Co2InTa in #123 / PBEsol+DMFT / electronic heat capacity coefficient γ: 25.320 mJ/(mol K²)
Ca2CrNbO6 in #14 / r²SCAN+U / isochoric heat capacity (50 K): 18 J/(mol K) / isochoric heat capacity (100 K): 71 J/(mol K) / isochoric heat capacity (200 K): 152 J/(mol K) / isochoric heat capacity (298 K): 192 J/(mol K) / isochoric heat capacity (600 K): 232 J/(mol K) / isochoric heat capacity (1000 K): 243 J/(mol K)
CaGaIr2Y in #44 / r2SCAN meta-GGA / energy above hull: 3 meV/atom / cohesive energy: 5.45 eV/atom / states at Fermi level: 0.55 per eV per atom / unenhanced Sommerfeld coefficient: 6.45 mJ/(mol K²) / density: 9.61 g/cm³ / formation energy with spin-orbit coupling: -0.775 eV/atom
Ba4InP4 in #137 / r²SCAN+rVV10 / energy above hull: 117 meV/atom / cohesive energy: 3.92 eV/atom / states at Fermi level: 0.87 per eV per atom / unenhanced Sommerfeld coefficient: 18.54 mJ/(mol K²) / density: 4.43 g/cm³